Calculated properties

With PBEsol, we obtain for Sb1 Te1 U1 in I4/mmm, #139 (remark: another spin order may be lower) a net magnetic moment of 2.4 μB per formula unit.
Calculations on full-Heusler Rh₂MnSi with r2SCAN yield a net magnetic moment of 5.0 μB per formula unit.
Calculations on Ba2 F10 Ni1 Zn2 in C2/m, #12 with r2SCAN yield a net magnetic moment of 0.00 μB per formula unit.
With r2SCAN, we obtain for Na2 O7 Tc3 in P-1, #2 a net magnetic moment of 0.00 μB per formula unit.
With r²SCAN+U, we obtain for F6 Li1 Np1 in C2/m, #12 a net magnetic moment of 2.0 μB per formula unit.
With HSE06, we obtain for CuCo₂O₄ (copper cobaltite) in I4₁/amd, #141 a net magnetic moment of 0.00 μB per formula unit.
Calculations on Fe1 Lu1 in Cmcm, #63 with r2SCAN yield a net magnetic moment of 0.00 μB per formula unit.
Calculations on NiRh3AlSi3 in R3 with r2SCAN yield a net magnetic moment of 0.00 μB per formula unit.
With HSE06, we obtain for Hf1 Mo2 O8 Ti1 in P2/m, #10 (remark: another spin order may be lower) a net magnetic moment of 4.00 μB per formula unit.
With r²SCAN+rVV10, we obtain for RbBa3Si4 in Pmmn a net magnetic moment of 0.00 μB per formula unit.
With r2SCAN, we obtain for La-123 (LaBCO) a net magnetic moment of 0.00 μB per formula unit.
Calculations on YAuRu2O6 in Cm with r2SCAN (remark: the magnetic order is undecided) yield a net magnetic moment of 0.72 μB per formula unit.
With r²SCAN+U, we obtain for MgMn8V3W4O24 in R3 (remark: the magnetic order is undecided) a net magnetic moment of 1.00 μB per formula unit.
Calculations on BiSc3Te6 in P4/mmm with r²SCAN+rVV10 yield a net magnetic moment of 0.00 μB per formula unit.
Calculations on Li1 Sn3 in I4/mmm, #139 with r²SCAN+rVV10 yield a net magnetic moment of 0.00 μB per formula unit.
With r2SCAN, we obtain for Ba2 O10 Rb1 Ta3 in P4/mmm, #123 a net magnetic moment of 0.00 μB per formula unit.